Simulation summary

| Formula | Symmetry | Method | Energy above the hull (EAH) [meV atom⁻¹] | Cohesive energy [eV atom⁻¹] | Density of states at the Fermi level [per eV per atom] | Sommerfeld parameter γ from the bare DOS at EF [mJ/(mol K²)] | Crystallographic density Dx [g/cm3] | DFT+SOC formation energy [eV atom⁻¹] |
|---|---|---|---|---|---|---|---|---|
| HfNi4B4 | P42/nmc | r2SCAN meta-GGA | 123 | 5.95 | 0.44 | 9.36 | 9.05 | -0.424 |